Calculated properties

LDA predicts that YSeI (Pmmn) (-2% biaxial strain in the (001) plane) has a wavenumber of the lowest-lying optical phonon at the Brillouin zone centre (negative if imaginary) of 36.99 cm⁻¹. r2SCAN+D3(BJ) predicts that trigonal HfZrSnSe6 (P312) (-1.5% biaxial strain in the (0001) plane) has a wavenumber of the lowest-lying optical phonon at the Brillouin zone centre (negative if imaginary) of 43.45 cm⁻¹. PBEsol gives In3RhGa2 (Immm) a wavenumber of the lowest-lying optical phonon at the Brillouin zone centre (negative if imaginary) of 31.96 cm⁻¹. PET-OMat-S (machine-learned potential) predicts that rhombohedral Ni3Zn3Al (R-3m) has a wavenumber of the lowest-lying optical phonon at the Brillouin zone centre (negative if imaginary) of 85.15 cm⁻¹. HSE06 predicts that hexagonal ZrAuAl (P63/mmc) (-1.5% uniaxial strain along [11-20]) has a wavenumber of the lowest-lying optical phonon at the Brillouin zone centre (negative if imaginary) of -129.6 cm⁻¹. PBEsol predicts that rhombohedral NaMnCl3 (R-3) (-1.5% biaxial strain in the (11-20) plane) has a wavenumber of the lowest-lying optical phonon at the Brillouin zone centre (negative if imaginary) of 79.97 cm⁻¹. r²SCAN predicts that trigonal ZrSiC2 (P3m1) has a wavenumber of the lowest-lying optical phonon at the Brillouin zone centre (negative if imaginary) of 177.0 cm⁻¹, a Tr(κL)/3 at 300 K of 43.20 W/m·K, a κph(300 K) perpendicular to the c axis of 49.18 W/m·K, a c-axis lattice thermal conductivity at 300 K of 31.25 W/m·K and a lattice thermal conductivity (κxx + κyy + κzz)/3 at 300 K with one isotope per element of 46.41 W/m·K. HSE06 predicts that tetragonal ScPtPd2 (P4/mmm) has a wavenumber of the lowest-lying optical phonon at the Brillouin zone centre (negative if imaginary) of 123.7 cm⁻¹. r²SCAN predicts that trigonal HgBeZnTe3 (P3m1) has a wavenumber of the lowest-lying optical phonon at the Brillouin zone centre (negative if imaginary) of 26.51 cm⁻¹, a Tr(κL)/3 at 300 K of 2.246 W/m·K, a κph(300 K) perpendicular to the c axis of 2.682 W/m·K, a c-axis lattice thermal conductivity at 300 K of 1.373 W/m·K and a lattice thermal conductivity (κxx + κyy + κzz)/3 at 300 K with one isotope per element of 2.297 W/m·K. PET-OMAD-S (machine-learned potential) predicts that rhombohedral Ga5AlN4P2 (R3) has a wavenumber of the lowest-lying optical phonon at the Brillouin zone centre (negative if imaginary) of 107.2 cm⁻¹. r²SCAN predicts that orthorhombic TaIrZn (Imm2) (on the lattice of TaIrAu) has a wavenumber of the lowest-lying optical phonon at the Brillouin zone centre (negative if imaginary) of 79.41 cm⁻¹. PBEsol gives tetragonal LaAuN (P4/nmm) a wavenumber of the lowest-lying optical phonon at the Brillouin zone centre (negative if imaginary) of 72.93 cm⁻¹, an ab-plane electron-phonon resistivity at 300 K of 44.48 μΩ-cm, a phonon-limited resistivity along the c axis at 300 K of 21.89 μΩ-cm, a total EPC strength λ of 0.529 and an electron mean free path at 300 K of 6.301 nm.